Calculated properties

| Compound | Symmetry | Method | Remark | Result |
|---|---|---|---|---|
| Er4RuOs | C2/c | r2SCAN | 4f moments left out | net magnetic moment 0.00 μB/atom |
| rhombohedral Cs4ScPu3S8 | R-3m | r²SCAN+rVV10 | - | sizes of spin moments (with spin-orbit coupling, Pu) 4.54 μB; net spin moment (with spin-orbit coupling) 14.54 μB per formula unit |